Calculated properties

Experiment gives Li2SiO3 (Cmc21) a density of 2.52 g/cm³. DFT-r2SCAN gives Li2SiO3 (C2/m) a ρ_calc of 3.33 g/cm³, an energy relative to competing phases of 74 meV per atom and a cohesive energy of the solid of 5.38 eV per atom.
DFT-r2SCAN gives tetragonal MnFe (P4/mmm) a ρ_calc of 7.25 g/cm³, a cohesive energy of the solid of 3.89 eV per atom and a N(E_F) of 0.415 per eV per atom.
DFT-r2SCAN predicts that orthorhombic BaLaAlO4 (P212121) has a ρ_calc of 5.83 g/cm³, an energy relative to competing phases of -12 meV per atom and a cohesive energy of the solid of 6.40 eV per atom.
r²SCAN+rVV10 predicts that ThGeS4 (I41/a) has a ρ_calc of 5.36 g/cm³, an energy relative to competing phases of 93 meV per atom and a cohesive energy of the solid of 5.06 eV per atom.
DFT-HSE06 gives orthorhombic BaTiF6 (Cmme) a ρ_calc of 4.451 g/cm³, a nearest-neighbor distance averaged over all atoms of 2.033 angstrom, an a-axis length of 7.505 angstrom, a unit-cell edge length b of 11.00 angstrom, a unit-cell parameter c of 5.407 angstrom and an average distance from the Ti site to its 8 nearest neighbors of 2.026 angstrom.
DFT-r2SCAN gives hexagonal Hf2Fe17 (P63/mmc) a ρ_calc of 8.76 g/cm³, an energy relative to competing phases of 75 meV per atom, a cohesive energy of the solid of 4.85 eV per atom and a N(E_F) of 0.47 per eV per atom.
DFT-r2SCAN predicts that cubic Ho4NiGa12 (Im-3m) has a ρ_calc of 8.50 g/cm³, an energy relative to competing phases of 7 meV per atom and a N(E_F) of 0.17 per eV per atom.
DFT-r2SCAN predicts that cubic RhSn (Pm-3m) has a ρ_calc of 10.82 g/cm³, a nearest-neighbor distance averaged over all atoms of 2.806 angstrom, an a-axis length of 3.240 angstrom and a smallest separation between any rhodium atom and another atom of 2.806 angstrom.
r²SCAN+U predicts that rhombohedral RbCrF6 (R-3) has a ρ_calc of 3.49 g/cm³ and an energy relative to competing phases of -53 meV per atom.